| Formula | Symmetry | Theory | Density of states effective mass of holes mdh [m_e] | Separation ΔE between the top valence band and the next lower band at the hole band edge [eV] |
|---|---|---|---|---|
| B3AsP2 | R3m, no. 160 | r²SCAN | 0.679 | 0.00 |